Ag5Au2Te4 (C2/m) was studied in r2SCAN+rVV10, where its mean Bader basin volume (Ag) equals 20.3 Å³, its mean Bader basin volume (Au) equals 22.4 Å³ and its mean Bader basin volume (Te) equals 34.4 Å³. Within HSE, Rh$_3$CrO$_6$ (R3) is found to have a theoretical least direct gap of 2.94 eV. Within r²SCAN, Y$_2$LaP$_3$ (Immm) is found to have a mean Bader basin volume (La) of 21.2 Å³, a mean Bader basin volume (Y) of 15.6 Å³ and a mean Bader basin volume (P) of 31.8 Å³. Within r²SCAN, GaZr$_3$C (Pm$\bar{3}$m) is found to have a density of 6.48 g/cm³, an energy above competing phases of 160 meV/atom, a cohesive energy of 6.13 eV/atom and a states at Fermi level of 0.42 per eV per atom. C$_{13}$H$_{19}$NO (Cc) was studied in r2SCAN+rVV10, where its mean electron mass equals 1.90 electron masses. Within r²SCAN, Al$_4$InN$_4$Sb (R3m) (remark: without LO-TO splitting) is found to have a top optical phonon of 864 cm⁻¹. Within HSE06 + spin-orbit coupling, holes in Ag$_2$BaSiTe$_3$S (Cm) is found to have a Seebeck coefficient at 900 K (doping 1e+18 per cm³) of 541 μV/K, a Seebeck coefficient at 900 K (doping 1e+19 per cm³) of 346 μV/K, a Seebeck coefficient at 900 K (doping 1e+20 per cm³) of 173 μV/K and a Seebeck coefficient at 900 K (doping 1e+21 per cm³) of 86 μV/K. the CuPd(110)/AlPO$_4$(10$\bar{1}$2) interface was studied in r2SCAN+rVV10, where its spacing equals 1.99 Å. Within r2SCAN, harmonic, BiCu3O6 (Cmmm) is found to have a top of the phonon spectrum by r2SCAN of 658 cm⁻¹, a lowest phonon among the waves that double the cell (negative if imaginary) by r2SCAN of 48 cm⁻¹, a ratio of the lowest phonon gap's upper edge to its lower (1 if there is no gap) by r2SCAN of 1 and a harmonic heat capacity per volume at 298 K by r2SCAN of 2.966 MJ/(m³·K). Within r²SCAN, Au$_4$Ca$_3$ (R$\bar{3}$) is found to have an absorption of a small sphere in water (400 to 700 nm) of 27 μm²/μm³ and an absorption of a small sphere in water (700 to 1350 nm) of 6.9 μm²/μm³. Within r²SCAN, InZr$_4$MgC$_2$ (P$\bar{6}$m2) is found to have a density of states within about 0.4 eV of the Fermi level of 0.512 states/eV per atom. Be$_2$Co$_3$Si (P$\bar{3}$m1) was studied in r²SCAN, where its absorption of a small sphere in water (400 to 700 nm) equals 16 μm²/μm³ and its absorption of a small sphere in water (700 to 1350 nm) equals 7.0 μm²/μm³. Within r²SCAN, SrO$_3$ (Aea2) is found to have a volume of 14.2 Å³ per atom. Within HSE, NiRhSrBaO$_6$ (F$\bar{4}$3m) is found to have a lowest optical phonon at the zone centre (negative if imaginary) of -30.85 cm⁻¹. Within r2SCAN+U, SrFe$_4$Cm$_3$O$_{12}$ (Pm) is found to have an energy of formation of -2.58 eV per atom. The (01-11) surface of Sr3ZnNb2O9 (P-3m1) (ending in ZnNb2O6 over Sr3O3, from the bulk band edges) was studied in HSE, where its surface electron affinity equals 2.58 eV. As measured, unstrained ZnS0.5Te0.5 (alloy) has a band gap of 2.36 eV. Zn$_2$STe (R3m) (+3% equibiaxial strain in (10$\bar{1}$0)) was studied in PBE0-1/3, where its theoretical band gap equals 2.12 eV. Within r2SCAN+rVV10, C$_{10}$H$_8$O$_4$ (P$\bar{1}$) is found to have a distance to the next valence band of 0.43 eV. K2H2Te (C2/c) was studied in GW (G₀W₀@r2SCAN), where its theoretical smallest direct gap equals 5.260 eV. ZnCuSb$_2$ (Amm2) was studied in r²SCAN, where its states at the Fermi level equals 0.29 per eV per atom. Within r2SCAN+U+rVV10, MnTlRbCl$_4$ (P2$_1$/m) is found to have a nearest neighbours (Mn–Cl) of 2.33 Å, a nearest neighbours (Tl–Cl) of 3.12 Å and a nearest neighbours (Rb–Cl) of 3.21 Å. HfTi2Ni2Pd2As4 (Pm) was studied in r²SCAN, where its states at the Fermi level per eV per atom of its element (Hf 5d) equals 0.16, its states at the Fermi level per eV per atom of its element (Ti 3d) equals 0.37, its states at the Fermi level per eV per atom of its element (Ni 3d) equals 0.16, its states at the Fermi level per eV per atom of its element (Pd 4d) equals 0.059, its states at the Fermi level per eV per atom of its element (As 4s) equals 0.003 and its states at the Fermi level per eV per atom of its element (As 4p) equals 0.065. The (100) surface of Pt4Cu5Al (P-1) (8.4 Å film) was studied in WC, where its theoretical band gap equals 0.00 eV. Within r²SCAN, Co9Ge4B2 (I-42m) is found to have an electrons per atom (filled shells, Co 3d) of 7.9, a band centre from the Fermi level (filled shells, Co 3d) of -2.08 eV, an electrons per atom (filled shells, Ge 4s) of 1.4, a band centre from the Fermi level (filled shells, Ge 4s) of -9.65 eV, an electrons per atom (filled shells, Ge 4p) of 3.0 and a band centre from the Fermi level (filled shells, Ge 4p) of -4.34 eV. KICl (P1) was studied in r²SCAN, where its theoretical band gap equals 2.07 eV. Within r2SCAN+rVV10, Br6 Cs1 La1 Sn1 (P312) is found to have a quadrupole coupling size (La) of 3.62 MHz, a highest NQR line (La) of 0.775 MHz, a field gradient Vzz (Sn) of -0.65 ×10²¹ V/m², a field gradient's asymmetry (Sn) of 0.00, a field gradient Vzz (Br) of 9.22 ×10²¹ V/m² and a field gradient's asymmetry (Br) of 0.81. Within r2SCAN with hybrid band edges, amorphous Be0.7Zr0.3O1.3 on GaN (remark: a learned potential made the glass) is found to have a hole barrier of 1.488 eV. Ga$_2$Au$_2$AgCu$_2$ (C2/m) was studied in r²SCAN, where its electrons per atom (filled shells, Ga 4s) equals 1.3, its band centre from the Fermi level (filled shells, Ga 4s) equals -6.92 eV, its electrons per atom (filled shells, Ga 4p) equals 2.6 and its band centre from the Fermi level (filled shells, Ga 4p) equals -4.26 eV. Within r2SCAN+rVV10, amorphous aluminum lanthanum oxynitride (La/(Al+La) = 0.11, N/(N+O) = 0.43) (remark: a learned potential made the glass) is found to have a mean Born charge (Al) of 2.62 e, a mean Born charge (La) of 3.96 e, a mean Born charge (N) of -2.40 e and a mean Born charge (O) of -2.12 e. Within r²SCAN, amorphous Ge28S56Se16 (remark: a learned potential made the glass) is found to have a static dielectric constant of 5.778. InIr$_4$La$_8$ (C2/m) was studied in r²SCAN, where its elastic constant (C11) equals 53.5 GPa, its elastic constant (C12) equals 39.7 GPa, its elastic constant (C13) equals 34.1 GPa, its elastic constant (C22) equals 81.3 GPa, its elastic constant (C23) equals 43.3 GPa and its elastic constant (C33) equals 70.0 GPa. Within HSE, the cubic double perovskite AlSr$_2$SbO$_6$(311) surface (terminated by half a layer of Sb, with SrO$_3$ beneath, from the bulk band edges) is found to have a surface ionization energy of 6.15 eV.